First-principles data

At the r²SCAN level, Y6SeO12 in R-3 (at 300 K) shows an a-axis lattice thermal conductivity of a single 100 nm grain of 3.6 W/m-K, a b-axis κ_ph within one 100 nm crystallite of 3.6 W/m-K and a c-axis κ_ph within one 100 nm crystallite of 4.3 W/m-K.

At the r²SCAN level, Nd2WO6 in P212121, no. 19 (temperature: 600 K) shows an a-axis lattice thermal conductivity of a single 100 nm grain of 1.5 W/m-K, a b-axis κ_ph within one 100 nm crystallite of 1.5 W/m-K and a c-axis κ_ph within one 100 nm crystallite of 1.5 W/m-K.

According to r2SCAN+U, BaCoP2O7 in P-1, no. 2 (temperature: 300 K) has an a-axis lattice thermal conductivity of a single 100 nm grain of 2.2 W/m-K, a b-axis κ_ph within one 100 nm crystallite of 0.97 W/m-K and a c-axis κ_ph within one 100 nm crystallite of 1.4 W/m-K.

According to r²SCAN, B2AsP in P-4m2 (at 600 K) has an a-axis lattice thermal conductivity of a single 100 nm grain of 59 W/m-K, a b-axis κ_ph within one 100 nm crystallite of 59 W/m-K and a c-axis κ_ph within one 100 nm crystallite of 36 W/m-K.

According to r2SCAN+rVV10, BaCaMgBi2 in Cmc21, no. 36 (temperature: 600 K) has an a-axis lattice thermal conductivity of a single 100 nm grain of 0.98 W/m-K, a b-axis κ_ph within one 100 nm crystallite of 0.73 W/m-K and a c-axis κ_ph within one 100 nm crystallite of 0.58 W/m-K.

At the r2SCAN+rVV10 level, BaSnTe2 in P21/c, no. 14 (temperature: 300 K) shows an a-axis lattice thermal conductivity of a single 100 nm grain of 0.88 W/m-K, a b-axis κ_ph within one 100 nm crystallite of 0.51 W/m-K and a c-axis κ_ph within one 100 nm crystallite of 1.2 W/m-K.

According to r²SCAN, ordered Mg2Ge0.5Si0.5 in R-3m, no. 166 (temperature: 300 K) has an a-axis lattice thermal conductivity of a single 100 nm grain of 5.0 W/m-K, a b-axis κ_ph within one 100 nm crystallite of 5.0 W/m-K and a c-axis κ_ph within one 100 nm crystallite of 4.4 W/m-K.

At the r²SCAN level, BaAgScS3 in P21/m (at 300 K) shows an a-axis lattice thermal conductivity of a single 100 nm grain of 0.67 W/m-K, a b-axis κ_ph within one 100 nm crystallite of 1.4 W/m-K and a c-axis κ_ph within one 100 nm crystallite of 0.75 W/m-K.

At the r2SCAN+rVV10 level, orthorhombic SiAs2 in Pbam, no. 55 (temperature: 600 K) shows an a-axis lattice thermal conductivity of a single 100 nm grain of 1.7 W/m-K, a b-axis κ_ph within one 100 nm crystallite of 0.57 W/m-K and a c-axis κ_ph within one 100 nm crystallite of 13 W/m-K.

At the r2SCAN+U level, CrHfTaO6 in P42nm (at 600 K) shows an a-axis lattice thermal conductivity of a single 100 nm grain of 3.9 W/m-K, a b-axis κ_ph within one 100 nm crystallite of 3.9 W/m-K and a c-axis κ_ph within one 100 nm crystallite of 3.7 W/m-K.

At the r²SCAN level, VRhAs in Pnma, no. 62 (temperature: 300 K) shows an a-axis lattice thermal conductivity of a single 100 nm grain of 4.8 W/m-K, a b-axis κ_ph within one 100 nm crystallite of 5.7 W/m-K and a c-axis κ_ph within one 100 nm crystallite of 5.0 W/m-K.

According to r²SCAN, Ca5In2P6 in Pbam, no. 55 (temperature: 600 K) has an a-axis lattice thermal conductivity of a single 100 nm grain of 0.98 W/m-K, a b-axis κ_ph within one 100 nm crystallite of 1.0 W/m-K and a c-axis κ_ph within one 100 nm crystallite of 1.7 W/m-K.

At the r2SCAN+rVV10 level, K4Na2SbAs in P-6m2, no. 187 (temperature: 300 K) shows an a-axis lattice thermal conductivity of a single 100 nm grain of 0.87 W/m-K, a b-axis κ_ph within one 100 nm crystallite of 0.87 W/m-K and a c-axis κ_ph within one 100 nm crystallite of 0.75 W/m-K.

According to r2SCAN+rVV10, AgGa2AsSe2 in I-4m2, no. 119 (temperature: 300 K) has an a-axis lattice thermal conductivity of a single 100 nm grain of 1.9 W/m-K, a b-axis κ_ph within one 100 nm crystallite of 1.9 W/m-K and a c-axis κ_ph within one 100 nm crystallite of 0.52 W/m-K.

At the r²SCAN level, Cu2ZnGeTe2S2 in C2, no. 5 (temperature: 300 K) shows an a-axis lattice thermal conductivity of a single 100 nm grain of 2.7 W/m-K, a b-axis κ_ph within one 100 nm crystallite of 3.0 W/m-K and a c-axis κ_ph within one 100 nm crystallite of 3.0 W/m-K.

At the r2SCAN+rVV10 level, ordered SrTe0.2Se0.8 in I4/m, no. 87 (temperature: 300 K) shows an a-axis lattice thermal conductivity of a single 100 nm grain of 4.8 W/m-K, a b-axis κ_ph within one 100 nm crystallite of 4.8 W/m-K and a c-axis κ_ph within one 100 nm crystallite of 5.4 W/m-K.